Computed values

Cr₂LuSi₂ (I4/mmm) by PET-OMat-S (machine-learned potential) -> cell volume 154.6 Å³, number of atoms in the cell 10
Ni₆RhCoRu₈ (Cm) by r2SCAN -> unit cell volume (32 atoms) 396.3 Å³, volume per atom 12.38 Å³
Sn₂Sc₂Mg (P4/mbm) by PET-OMat-S (machine-learned potential) -> cell volume V (Z = 2) 236.0 Å³, volume per atom 23.60 Å³
Cu₄PbCaO₆ (Pmm2) by r2SCAN -> unit cell volume (Z = 1) 157.8 Å³
Pd3Se2S4 (P21/c) by r2SCAN -> unit cell volume 380.7 Å³, number of atoms in the cell 18
In5SbAs4 (I-4m2) by r2SCAN -> unit-cell volume 595.8 Å³, number of formula units Z 2
AuS₂I (C222₁) by HSE06+D3 -> unit-cell volume (16 atoms) 473.9 Å³
Cu₁₁Se₆ (P-1) by r2SCAN -> volume of the unit cell 309.1 Å³, number of atoms in the cell 17
Cr (Im-3m) by MACE-MPA-0 (machine-learned potential) -> volume of the unit cell (2 atoms) 23.52 Å³, volume per atom 11.76 Å³
Rh5Al3 (Cmmm) by r2SCAN -> cell volume (16 atoms) 216.3 Å³, volume per atom 13.52 Å³
In₂ZrTi₃C₂ (P-3m1) by r2SCAN -> conventional cell volume 254.4 Å³, number of formula units Z 2
Lu2SnS4 (Fd-3m) by r2SCAN+rVV10 -> volume of the unit cell (56 atoms) 1453 Å³, volume per atom 25.95 Å³